DFT results

Compound & Space group & Method & Remark & Net moment per formula unit [μB] \\
\hline
ZnCuBaP$_2$ & I$\bar{4}$m2, tetragonal & PBEsol & - & 0.00 \\
Pb$_2$Li$_2$O$_5$ & P2$_1$/m, monoclinic & PBE & - & 0.00 \\
Ga$_2$LiCsTe$_2$Se$_2$ & I$\bar{4}$m2, tetragonal & r2SCAN+rVV10 & - & 0.00 \\
Sc2CoGa & Amm2 & r²SCAN & the magnetic order is undecided & 0.65 \\
Al$_2$BeSiO$_6$ & Pnma, orthorhombic & r²SCAN & - & 0.00 \\
AlFe$_2$LaO$_6$ & Imm2, orthorhombic & HSE06 & another spin order may be lower & 10.0 \\
FeMn$_2$GeN & P4/mmm, tetragonal & r²SCAN & - & 2.69 \\
ZnNi$_6$Ge & P4/mmm, tetragonal & LDA & - & 0.46 \\
GeMoN$_2$S & P3m1, trigonal & r2SCAN+rVV10 & - & 0.00 \\
Cu5Fe & Cmmm & OFR2 & another spin order may be lower & 2.84 \\
NiPt$_2$Ge & Fmmm, orthorhombic & r²SCAN & - & 0.00 \\
Th3P4-type U$_3$Sb$_4$ & - & MS1 & - & 6.04 \\
Al$_2$GeS & I$\bar{4}$2d, tetragonal & HSE06 & - & 0.00 \\
PdP$_4$ & P2$_1$/c, monoclinic & r²SCAN & - & 0.00 \\
Mo$_3$LiB$_8$ & C2/m, monoclinic & r²SCAN & - & 0.00 \\
BaSe$_2$S & P$\bar{4}$2$_1$m, tetragonal & r2SCAN+rVV10 & - & 0.00 \\
Ba4AgPd2O6Br2 & I4/mmm & r2SCAN+rVV10 & - & 0.00 \\
Mo$_2$FeO$_7$ & C2/c, monoclinic & r2SCAN+U & - & 0.00 \\
NiV$_5$ & Cmmm, orthorhombic & r²SCAN & - & 0.00 \\
Rh$_3$Er$_2$Si & R$\bar{3}$m, rhombohedral & PBEsol & 4f moments left out & 0.00 \\
Ga$_2$Ir$_2$FeTi$_2$Mg & P$\bar{4}$m2, tetragonal & r²SCAN & - & 0.00 \\
NiTa2F12 & P-1 & PBEsol+SOC & - & 2.00 \\
K3Ni2O4 & P21/m & r2SCAN+U & - & 1.00 \\
Zr$_3$ScN & P2$_1$/c, monoclinic & r²SCAN & - & 0.74 \\